[r²SCAN+rVV10 with HSE06 band edges] tetragonal NbCu2AgSe4 in P-42m, Mg_Cu defect, in the growth that favours it most (remark: further charges may be stable): defect formation energy of the +1 charge state for EF at the valence band edge = 0.64 eV, defect formation energy of the 0 charge state for EF at the valence band edge = 2.02 eV
[r2SCAN] orthorhombic AlCu2LaS4 in I222: powder SHG coefficient = 11.6 pm/V, maximum second-order NLO coefficient d for co-polarized fundamental and SH waves = 15.9 pm/V, Miller coefficient = 0.035 pm/V
[PBEsol, quasi-harmonic to first order] orthorhombic Zn2SrO3 in Cmc2_1: c-axis coefficient of thermal expansion αc at 300 K calculated with PBEsol = 17.4 ×10⁻⁶ K⁻¹
[r²SCAN+rVV10] orthorhombic AgRb2I3 in Pnma: C11 = 19.7 GPa, C12 = 13.3 GPa, C13 = 10.9 GPa, C22 = 23.5 GPa, C23 = 9.5 GPa, C33 = 24.7 GPa
[r2SCAN] tetragonal RhNi3Sr2Sb4 in P-4m2: ρλ along the worst axis = 47.9 ×10⁻¹⁶ Ω m²
[r²SCAN+U] monoclinic CrIn2F8 in C2/m: energy above the convex hull = 61 meV/atom, D_calc = 4.90 g/cm³
[r²SCAN+rVV10] PtAuTe4 in C2/m, (100) surface: γ_surf = 0.36 J m-2
[r²SCAN+U] orthorhombic SrMnO4B in Pnma, (0 0 1) slab, outermost layer B, subsurface 2 O, from the bulk band edges: surface ionisation energy = 5.28 eV
[r2SCAN] rhombohedral RbTi2P3O12 in R-3c, at 300 K: force from third-order IFCs as % of that from second-order IFCs at classical thermal displacements = 13, 100 × τ_4ph⁻¹/τ_total⁻¹ for heat-carrying modes = 20, coherence contribution to lattice thermal conductivity in percent = 35
[r2SCAN] PaIrAl5 in P4/mmm: number of 3p electrons per aluminum atom in filled states = 1.9, occupied Al 3p band centre relative to EF = -3.32 eV
[rev-vdW-DF2] B3 BeS, Ir_Be defect, 1 in 27: net magnetic moment of the simulation cell (spin only) = 3.001 Bohr magnetons, maximum local spin moment = 1.492 Bohr magnetons
[r²SCAN+U] monoclinic BaMo2O14P3 in Cc: average QTAIM charge of Ba = 1.74 e, average QTAIM charge of Mo = 2.85 e, average QTAIM charge of P = 3.90 e, average QTAIM charge of O = -1.37 e
[HSE06 + SOC] trigonal AlBiAsO6 in P-31c, n-type carriers: Seebeck coefficient at 600 K and a carrier concentration of 1e+18 cm⁻³ = 4 μV/K, Seebeck coefficient at 600 K and a carrier concentration of 1e+19 cm⁻³ = 4 μV/K, Seebeck coefficient at 600 K and a carrier concentration of 1e+20 cm⁻³ = 2 μV/K, Seebeck coefficient at 600 K and a carrier concentration of 1e+21 cm⁻³ = -15 μV/K
[r2SCAN] Cs2AuBi in P42/m: net spin moment = 0.00 μB per atom
[LDA] tetragonal BiNaF4 in P4/mmm (remark: without LO-TO splitting): highest optical phonon frequency at Γ = 383 cm^-1
[r²SCAN+U] Ba2Nd2Cu2Ti2O11 in P4/mmm: Vzz(Ba) = 4.64 ×10²¹ V/m², electric field gradient asymmetry η at the barium nucleus = 0.00, absolute value of eQV_zz/h at the barium nucleus = 26.5 MHz, highest pure quadrupole resonance frequency of barium = 13.2 MHz, Vzz(Cu) = -10.9 ×10²¹ V/m², electric field gradient asymmetry η at the copper nucleus = 0.00
[PBE0] orthorhombic GeClF3 in Cmc2_1, at 4 GPa: calculated band gap = 6.95 eV
[r2SCAN] tetragonal Sn2Au2La in I4/mmm: ωp = 4.77 eV, Fermi velocity vF (rms) = 8.13 ×10⁵ m/s, ρλ = 19.4 ×10⁻¹⁶ Ω m², minimum unscreened plasma frequency = 1.97 eV, maximum Drude plasma frequency = 5.68 eV, ρλ product along the best axis = 14.1 ×10⁻¹⁶ Ω m²
[r2SCAN] skutterudite Ge3Ir2S3: mean atomic volume = 18.1 Å^3/atom
[PBE0] baddeleyite (ZrO2), Nb_Zr–C_O pair: binding energy (positive if bound) for (C_O-Nb_Zr)³⁺ formed from C_O²⁺ + Nb_Zr⁺ = 0.54 eV, binding energy (positive if bound) for (C_O-Nb_Zr)⁻ formed from C_O²⁻ + Nb_Zr⁺ = 1.38 eV, binding energy (positive if bound) for (C_O-Nb_Zr)²⁻ formed from C_O²⁻ + Nb_Zr⁰ = 0.36 eV
[r²SCAN+rVV10] rhombohedral GeP in R-3m, at 600 K: median velocity of phonons carrying heat along the best-conducting direction = 2.4 km/s, median lifetime of heat-carrying phonons along the direction of highest thermal conductivity = 22 ps
[r²SCAN+rVV10] TaB2 (0001)/InF3 (0001) (remark: this method failed a lab check: work of separation): work of separation = 2.20 J m-2
[r²SCAN+rVV10 shifted to the HSE06 gap] triclinic C12H9F3N2Si in P-1: refractive index in the long-wavelength limit = 1.92, high-frequency dielectric constant ε∞ = 3.68, optical constant n at 589 nm = 2.18, optical birefringence (λ → ∞) = 0.808, birefringence Δn at 589 nm = 1.327, direct absorption onset at α = 1 μm⁻¹ = 2.52 eV
[r²SCAN with HSE06 band edges] Ba4MgSi2N6 in Fddd, K on Ba's site, site 16g at 0.12 0.12 0.47 (remark: further charges may be stable): E(0/−) - E_VBM = 0.46 eV, E_CBM - E(0/−) = 2.10 eV